Crystal	Space group	System	Functional	Remark	top zone-centre optical mode [cm-1]
MnOSe	Pnma, no. 62	-	r2SCAN+rVV10	without LO-TO splitting	532
HgCu2Br2I2	P1, no. 1	-	PET-OMat-S (machine-learned potential)	without LO-TO splitting	146
BaAg2Si2	I4/mmm	-	HSE12s+SOC	without LO-TO splitting	386
K2ZrH6	P-62m	-	hybrid DFT (HSE06)	without LO-TO splitting	1399
Ruddlesden-Popper PbBa2O4	-	-	DFT (r2SCAN)	has imaginary modes; without LO-TO splitting	557
NiAs-type ScTe	P6_3/mmc, no. 194	(11-20) in-plane biaxial strain of +2%, no out-of-plane cell relaxation	DFT (LDA)	without LO-TO splitting	219
SrMg2Cu2	I4/mmm	-	DFT (r2SCAN)	without LO-TO splitting	265
Ni3Co7Fe2	Cm, no. 8	-	SevenNet-0 (machine-learned potential)	without LO-TO splitting	297
BaTe	Pm-3m	-	r2SCAN+rVV10	without LO-TO splitting	75
GaCs2AgF6	P-3m1, no. 164	lattice parameters set to AgTl2GaF6 values	DFT (PBEsol)	without LO-TO splitting	486
Cu2NiO4	C2/m	-	r2SCAN+U	has imaginary modes; without LO-TO splitting	687
Mg3Ni	Pm-3m, no. 221	-	PET-OMat-S (machine-learned potential)	without LO-TO splitting	331
RuBaAs	P4/nmm, no. 129	-	hybrid DFT (HSE06)	without LO-TO splitting	278
AlIrS	Pmn2_1, no. 31	-	SOGGA	without LO-TO splitting	455
Gd2SnI2	P-3m1	-	r2SCAN+rVV10	without LO-TO splitting	163
Cd5MgS6	Cm, no. 8	-	DFT (r2SCAN)	without LO-TO splitting	336